Simulation summary

orthorhombic SrAgScTe2Se in Cmcm was studied in r2SCAN+rVV10, where its computed E_g (direct) equals 1.00 eV and its computed band gap with SOC equals 0.64 eV. rhombohedral CsAgF6 in R-3 was studied in HSE06 hybrid DFT, where its computed E_g (direct) equals 3.97 eV, its crystal density equals 3.84 g/cm³ and its decomposition energy (negative if stable) equals 34 meV/atom. Within HSE06+D3, beta-gallium mononitride is found to have a computed E_g (direct) of 3.17 eV, a crystal density of 6.25 g/cm³ and a decomposition energy (negative if stable) of 10 meV/atom. When GaN (F-43m) is measured, the band gap is 3.3 eV (zincblende, low temperature) and the density is 6.095 g/cm³ (zincblende). Within HSE06 hybrid DFT, tetragonal CsZn4P3 in P4/mmm is found to have a computed E_g (direct) of 0.89 eV and a computed band gap with SOC of 0.87 eV. ZnGa2HfS6 in C2/c was studied in r2SCAN+rVV10, where its computed E_g (direct) equals 1.61 eV. Within GW (G₀W₀@r2SCAN), monoclinic BaSrSiSe4 in P21/m is found to have a computed E_g (direct) of 4.08 eV, a quasiparticle weight at the valence band maximum of 0.79, a QP weight at the CBM of 0.82, a computed band gap with SOC of 3.90 eV and a computed E_g^dir (with SOC) of 4.07 eV. monoclinic CsHgVCl6 in C2 was studied in HSE06 hybrid DFT, where its computed E_g (direct) equals 2.97 eV and its computed band gap with SOC equals 2.97 eV. Within HSE06 hybrid DFT, monoclinic Na2BaCeCl8 in P2/m is found to have a computed E_g (direct) of 1.65 eV and a computed band gap with SOC of 1.46 eV. Within HSE06 hybrid DFT, rhombohedral HgGeF6 in R-3 is found to have a computed E_g (direct) of 4.96 eV, a computed band gap with SOC of 4.81 eV and a computed E_g^dir (with SOC) of 4.82 eV. Within HSE06 hybrid DFT, Ga8O5(BO4)(BO3)3 in Cm is found to have a computed E_g (direct) of 4.89 eV and a computed band gap with SOC of 4.87 eV. When Ga8O5(BO4)(BO3)3 (C2/m) is measured, the band gap is 4.46 eV (powder, hydrothermal synthesis). Within HSE06 hybrid DFT, ZrSnSe3S in Pmn21 is found to have a computed E_g (direct) of 0.67 eV, a computed band gap with SOC of 0.13 eV and a computed E_g^dir (with SOC) of 0.58 eV. Within r2SCAN meta-GGA, hexagonal La3AlVS7 in P63 is found to have a computed E_g (direct) of 1.56 eV.